When Heusler ZrCu₂Al is calculated with DFT-r2SCAN, the volume of the unit cell is 239.4 Å³, the number of formula units Z is 4 and the volume per atom is 14.96 Å³.